DFT results

Within a dielectric-dependent hybrid with spin–orbit coupling, the β-Al1.25In0.5Ga0.25O3/β-Al0.5Ga1.5O3 interface, (010) orientation, at the in-plane lattice constant of β-Ga2O3 is found to have an E_c(β-Al0.5Ga1.5O3) - E_c(β-Al1.25In0.5Ga0.25O3) of 0.063 eV, a theoretical bandgap of β-Al1.25In0.5Ga0.25O3 of 5.590 eV and a theoretical bandgap of β-Al0.5Ga1.5O3 of 5.440 eV.

the BaSnO3/BaHf0.25Ti0.75O3 interface, (001) orientation, at the in-plane lattice constant of BaSnO3 was studied in a dielectric-dependent hybrid with spin–orbit coupling (remark: this method failed a lab check: barrier for electrons), where its E_c(BaHf0.25Ti0.75O3) - E_c(BaSnO3) equals 0.924 eV.

the In0.75Ga0.25As/In0.875Al0.125As interface, (001) orientation, at the in-plane lattice constant of InP was studied in HSE06 with spin–orbit coupling, where its E_c(In0.875Al0.125As) - E_c(In0.75Ga0.25As) equals 0.127 eV, its E_v(In0.75Ga0.25As) - E_v(In0.875Al0.125As) equals 0.025 eV, its theoretical bandgap of In0.75Ga0.25As equals 0.448 eV and its theoretical bandgap of In0.875Al0.125As equals 0.600 eV.

Within HSE06 with spin–orbit coupling, the In0.4375Ga0.5625As/In0.1875Al0.125Ga0.6875As interface, (001) orientation, at the in-plane lattice constant of In0.25Al0.75As is found to have an E_c(In0.1875Al0.125Ga0.6875As) - E_c(In0.4375Ga0.5625As) of 0.251 eV, an E_v(In0.4375Ga0.5625As) - E_v(In0.1875Al0.125Ga0.6875As) of 0.0975 eV, a theoretical bandgap of In0.4375Ga0.5625As of 0.743 eV and a theoretical bandgap of In0.1875Al0.125Ga0.6875As of 1.09 eV.

In0.4375Ga0.5625Sb/In0.875Al0.125Sb on In0.25Al0.75Sb(001) was studied in HSE06 with spin–orbit coupling, where its E_c(In0.875Al0.125Sb) - E_c(In0.4375Ga0.5625Sb) equals 0.166 eV, its E_v(In0.4375Ga0.5625Sb) - E_v(In0.875Al0.125Sb) equals -0.0599 eV, its theoretical bandgap of In0.4375Ga0.5625Sb equals 0.256 eV and its theoretical bandgap of In0.875Al0.125Sb equals 0.362 eV.

Within HSE06 with spin–orbit coupling, the Al0.75Ga0.25Sb/Al0.875Ga0.125Sb interface, (001) orientation, at the in-plane lattice constant of GaSb is found to have an E_c(Al0.875Ga0.125Sb) - E_c(Al0.75Ga0.25Sb) of -0.014 eV, an E_v(Al0.75Ga0.25Sb) - E_v(Al0.875Ga0.125Sb) of 0.058 eV, a theoretical bandgap of Al0.75Ga0.25Sb of 1.350 eV and a theoretical bandgap of Al0.875Ga0.125Sb of 1.394 eV.

Within HSE06 with spin–orbit coupling, the Hg0.0625Zn0.1875Mg0.75Se/CdS interface, (001) orientation, at the in-plane lattice constant of InP is found to have an E_c(CdS) - E_c(Hg0.0625Zn0.1875Mg0.75Se) of -0.789 eV, an E_v(Hg0.0625Zn0.1875Mg0.75Se) - E_v(CdS) of 0.0982 eV, a theoretical bandgap of Hg0.0625Zn0.1875Mg0.75Se of 2.78 eV and a theoretical bandgap of CdS of 2.09 eV.

Within a dielectric-dependent hybrid with spin–orbit coupling, the SrHf0.25Ti0.75O3/BaTiO3 interface, (001) orientation, at the in-plane lattice constant of BaTiO3 (remark: this method failed a lab check: barrier for electrons) is found to have an E_c(BaTiO3) - E_c(SrHf0.25Ti0.75O3) of -0.241 eV.

Within a dielectric-dependent hybrid with spin–orbit coupling, the β-Al0.25Ga1.75O3/β-Al1.25Ga0.75O3 interface, (010) orientation, at the in-plane lattice constant of β-Al1.25Ga0.75O3 is found to have an E_c(β-Al1.25Ga0.75O3) - E_c(β-Al0.25Ga1.75O3) of 1.119 eV, a theoretical bandgap of β-Al0.25Ga1.75O3 of 5.501 eV and a theoretical bandgap of β-Al1.25Ga0.75O3 of 6.737 eV.

Within HSE06 with spin–orbit coupling, the In0.3125Ga0.6875As/In0.3125Al0.375Ga0.3125As interface, (001) orientation, at the in-plane lattice constant of In0.25Al0.75As is found to have an E_c(In0.3125Al0.375Ga0.3125As) - E_c(In0.3125Ga0.6875As) of 0.375 eV, an E_v(In0.3125Ga0.6875As) - E_v(In0.3125Al0.375Ga0.3125As) of 0.210 eV, a theoretical bandgap of In0.3125Ga0.6875As of 0.801 eV and a theoretical bandgap of In0.3125Al0.375Ga0.3125As of 1.39 eV.

the Al0.1875Ga0.8125Sb/AlSb interface, (001) orientation, at the in-plane lattice constant of GaSb was studied in HSE06 with spin–orbit coupling, where its E_c(AlSb) - E_c(Al0.1875Ga0.8125Sb) equals 0.290 eV, its E_v(Al0.1875Ga0.8125Sb) - E_v(AlSb) equals 0.366 eV, its theoretical bandgap of Al0.1875Ga0.8125Sb equals 0.800 eV and its theoretical bandgap of AlSb equals 1.456 eV.

the GaAs0.8125Sb0.1875/Al0.5625Ga0.4375As0.8125Sb0.1875 interface, (001) orientation, at the in-plane lattice constant of GaAs was studied in HSE06 with spin–orbit coupling, where its E_c(Al0.5625Ga0.4375As0.8125Sb0.1875) - E_c(GaAs0.8125Sb0.1875) equals 0.260 eV, its E_v(GaAs0.8125Sb0.1875) - E_v(Al0.5625Ga0.4375As0.8125Sb0.1875) equals 0.311 eV, its theoretical bandgap of GaAs0.8125Sb0.1875 equals 0.989 eV and its theoretical bandgap of Al0.5625Ga0.4375As0.8125Sb0.1875 equals 1.561 eV.